First-principles data

MnPtNiGa (space group F-43m) by DFT-r2SCAN → net moment per formula unit 4.52 μB
CoSnF₆ (space group R-3) by PBEsol+SOC (remark: other calculations of this phase find no net moment) → net moment per formula unit 3.00 μB
Fr₆Te₂BrCl (space group P4mm) by r2SCAN+rVV10 → total spin moment 0.00 μB/formula unit
Ta2PbSe (space group P4/nmm) by DFT-r2SCAN → net moment 0.00 μB/formula unit